First-principles data

compound	space group	theory	result
CuAgW	I4mm	EAM (force field)	cell volume 94.75 Å³; number of atoms in the cell 6
CoKSe2	R3m	HISS+SOC	unit-cell volume (hexagonal axes, Z = 3) 252.6 Å³; volume per atom 21.05 Å³
CaNiC2O6	R-3	r2SCAN+U	volume of the conventional unit cell (hexagonal axes, 30 atoms) 315.6 Å³
GaCr3N	P-4m2	r2SCAN meta-GGA	cell volume V (5 atoms) 62.70 Å³
Pt2Nb3	P6_3/mmc	DFT (PBEsol)	unit cell volume 189.3 Å³; number of atoms in the cell 10; volume per atom 18.93 Å³
Nb2TaSb3	I4_1md	mBEEF	volume of the unit cell (Z = 4) 490.4 Å³; volume per atom 20.43 Å³
Ca2HfZrS6	R3	DFT (PBE)	cell volume V (hexagonal axes) 716.5 Å³; number of atoms in the cell 30; volume per atom 23.88 Å³
CoW3	Pm-3n	EAM (force field)	unit cell volume (8 atoms) 125.1 Å³
PtGeSi	Imm2	OFR2	conventional cell volume 96.72 Å³; number of atoms in the cell 6
Ti2Mo2N3	I4/mmm	SOGGA	conventional cell volume 145.8 Å³; number of formula units Z 2
GaAl4Sb5	I-4m2	optB86b-vdW	unit cell volume 593.9 Å³; number of atoms in the cell 20
HfSeTe	P3m1	PBE+D3(BJ)	volume of the conventional unit cell 79.23 Å³; number of atoms in the cell 3
Be2CoLa	Cmmm	r2SCAN+rVV10	volume of the conventional unit cell 136.5 Å³; number of atoms in the cell 8
dimagnesium germanide (Mg2Ge)	P4/nmm	DFT (PBEsol)	conventional cell volume (6 atoms) 121.5 Å³; volume per atom 20.26 Å³
Sn2CuPd2Ni	Immm	DFT (PBEsol)	volume of the unit cell (12 atoms) 192.3 Å³
Al4KO6I	P6/mmm	DFT (PBEsol)	cell volume V (Z = 1) 241.9 Å³
Pt3Co3Mg2C2	P-4m2	DFT (PBEsol)	volume of the conventional unit cell (Z = 1) 124.6 Å³
cubic indium mononitride	-	rSCAN	unit cell volume (Z = 4) 124.0 Å³
BaZnO2	P3121	MACE-MPA-0 (machine-learned potential)	volume of the conventional unit cell (Z = 3) 211.7 Å³
VCaLiO4	I-4	r2SCAN+U	cell volume V 171.5 Å³; number of atoms in the cell 14; volume per atom 12.25 Å³
Pt2MgCoO4	P2/m	MACE-MPA-0 (machine-learned potential)	unit cell volume (Z = 1) 89.09 Å³
chalcopyrite SnBeAs2	-	DFT (PBEsol)	conventional cell volume (Z = 4) 350.3 Å³
GaAl2As3	P3m1	PET-OMat-S+D3(BJ) (machine-learned potential)	unit-cell volume 136.9 Å³; number of formula units Z 1
tetragonal calcium titanium trioxide	-	rigid-ion Morse (force field)	unit cell volume (Z = 4) 225.7 Å³
GaTeI	P-1	DFT-LDA	volume of the conventional unit cell (Z = 2) 199.1 Å³
AlTiY	P4/nmm	r2SCAN meta-GGA	unit cell volume (Z = 2) 136.5 Å³
rock-salt TiN	Fm-3m	rev-vdW-DF2	volume of the unit cell (Z = 4) 75.72 Å³
MnFe2C	Pnma	r2SCAN meta-GGA	unit cell volume (16 atoms) 157.6 Å³
InLa2Si	Fm-3m	rMS-RPBEl	conventional cell volume 449.5 Å³; number of formula units Z 4
lithium gallium disulfide (LiGaS2)	I-42d	r2SCAN+D4	unit cell volume 315.0 Å³; number of formula units Z 4
elemental tantalum (Ta)	Im-3m	r2SCAN meta-GGA	unit cell volume 36.30 Å³; number of atoms in the cell 2
Ni2ScSi2	Fmmm	PET-OMAD-S (machine-learned potential)	unit cell volume 271.1 Å³; number of atoms in the cell 20; volume per atom 13.55 Å³